Simulation summary

| formula | symmetry | system | theory | remark | result |
|---|---|---|---|---|---|
| tetragonal Ta-W-Au compound Ta₅W₄Au | #123 | - | r2SCAN | - | resistivity times mean free path along worst axis 18.4 ×10⁻¹⁶ Ω m² |
| rhombohedral Sb₁₆Se₃ | #166 | single Sb ↔ Se site swap, charge: 0 | r2SCAN+rVV10 | - | energy to exchange two nearby atoms 0.40 eV |
| tetragonal gallium aluminum phosphide (GaAlP₂) | #115 | P on the Al site | r2SCAN with HSE06 band edges | - | transition level above valence band (+2/+1) 1.16 eV; transition level below conduction band (+2/+1) 1.13 eV; transition level above valence band (+1/0) 1.46 eV; transition level below conduction band (+1/0) 0.82 eV; transition level above valence band (0/-1) 2.17 eV; transition level below conduction band (0/-1) 0.12 eV |
| triclinic Nb₃O₅F₄ | #1 | - | r2SCAN+rVV10 | the magnetic order is undecided | net moment 0.0 μB per atom |
| monoclinic C₉H₁₀O₂ | #4 | - | r2SCAN+rVV10 | - | elastic constant (C46) 2.8 GPa |
| Ag₃In/Ge (111) Schottky contact | - | - | r2SCAN with HSE06 band edges | this method failed its lab check | electron barrier 0.73 eV; hole barrier -0.07 eV |
| Hg4SnSe2Te3 | R3m | - | r2SCAN | - | density 8.955 g/cm³; mean distance to the nearest neighbour 2.941 Å; lattice constant a 4.248 Å; lattice constant c 52.04 Å; mean distance from the Hg site to its 6 nearest neighbours 2.996 Å |
| BaZnCl4 | Pbcn | - | r2SCAN+rVV10 | - | isochoric specific heat at 298 K 0.412 J/(g K) |
| α-Li₂O (111) on a cubic BAs (111)A substrate, lattice match 2 | - | - | r2SCAN+rVV10 | - | work of separation 1.72 J/m²; shortest distance across 1.56 Å; interface dipole -4.08 eV |
| monoclinic La-Co-Bi compound La₄CoBi₂ | #11 | - | BEEF-vdW | - | density of states within about 0.4 eV of the Fermi level 0.955 states/eV per atom; energy relative to the I4/mmm structure 49.52 meV/atom |
| Mg3ZnO4 | R-3m | - | r2SCAN | - | mean on site force constant (Mg) 188 N/m; mean on site force constant (Zn) 145 N/m; mean on site force constant (O) 186 N/m |
| monoclinic cesium potassium zirconium sulfide (CsKZrS₃) | #15 | K-site vacancy | DD-RSH-CAM | - | transition level above valence band (+1/-1) 1.29 eV; transition level below conduction band (+1/-1) 2.72 eV |
| Cu2As | P4/nmm | - | r2SCAN | - | plasma energy 6.3 eV; root mean square Fermi speed 0.82 ×10⁶ m/s; states of both spins at Fermi level 0.32 per eV per atom; electron phonon coupling lambda 0.42; transport electron phonon coupling 0.46; phonon energy below which half of the transport coupling lies 12 meV |
| glassy SiN₁.₃₃₃ | - | substitutional P on the N site, averaged over sites | HSE06 | this method failed its lab check in oxides; a learned potential made the glass; only 3 of 6 sites gave a value | effective correlation energy U (charge 0) 2.00 eV |
| orthorhombic Ir-Ga compound IrGa₂ | #63 | - | HSE06 + spin-orbit coupling | - | undoped Seebeck coefficient with scattering by density of states (300 K) 1 μV/K; undoped Seebeck coefficient with scattering by density of states (600 K) 4 μV/K; undoped Seebeck coefficient with scattering by density of states (900 K) 7 μV/K |
| cubic U-Os compound UOs₂ | #227 | - | r2SCAN | - | net moment 0.7 μB per atom |